Within r2SCAN, orthorhombic Y₂Mo₃O₁₂ [Pbcn, #60] is found to have a volume of the unit cell (Z = 4) of 1418 Å³.